Formula, Symmetry, Method, Result
monoclinic Sc₆As₅S, C2/m, r2SCAN meta-GGA, plasma frequency ωp 3.4 eV; rms Fermi velocity 0.70 ×10⁶ m/s; electron–phonon coupling-weighted log-average phonon energy ħω_log 25 meV; Allen–Dynes root-mean-square phonon frequency ω2 27 meV; Eliashberg function moment 2∫ω α²F(ω) dω 100 meV²; phonon energy ħω where cumulative λ(ω) reaches λ/2 29 meV
Au3VSe4, P-43m, r2SCAN+rVV10, compression modulus 36 GPa
V2Ru3In, P4/mmm, r2SCAN meta-GGA, Vzz at the V nucleus 1.28 ×10²¹ V/m²; asymmetry parameter of the electric field gradient at V 0.00; modulus of the vanadium nuclear quadrupole coupling e²Qq/h 1.61 MHz; highest pure quadrupole resonance frequency of vanadium 0.344 MHz; Vzz at the In nucleus -6.22 ×10²¹ V/m²; asymmetry parameter of the electric field gradient at In 0.00
orthorhombic As₂O₅, -, r2SCAN meta-GGA, wavenumber of the most intense Raman band 558 1/cm; area % of the strongest Raman peak 25; Raman scattering efficiency of the most intense mode 170 ×10⁻⁹ per cm per sr; total Raman efficiency S_tot 670 ×10⁻⁹ per cm per sr; Tr(ε∞)/3 3.38